At the HSE06 hybrid DFT level, Ba2Sc2S5 in Ima2 shows a calculated E_gap of 2.49 eV. According to r2SCAN+rVV10, C10H10Cl2 in P2_1, No. 4 has an E(VB) − E(VB−1) of 0.12 eV. According to r2SCAN meta-GGA, NaYbSiO4 in Pnma, No. 62 has an exothermicity of the reaction with ice of 0.00 eV per molecule and a first-step gravimetric water uptake from ice, relative to the starting solid of 0.00 %. At the r2SCAN meta-GGA level, MgZnB24C4 in Imm2 shows a rigidity modulus of 208 GPa and a modulus of elasticity of 483 GPa.